| compound | symmetry | case | method | strain energy per atom [meV per atom] | avg. in-plane stress (+ = tension) [GPa] |
|---|---|---|---|---|---|
| TiPdAu | I4mm, no. 107 | (110)-plane biaxial strain: -1% | PET-OMAD-S (machine-learned potential) | 3.668 | -3.857 |
| cubic antiperovskite Sr3PbO | - | (110)-plane biaxial strain: -2% | r2SCAN | 7.772 | -2.352 |
| CsInBiH | P3m1, no. 156 | (0001)-plane biaxial strain: +2% | PBEsol | 3.981 | 1.046 |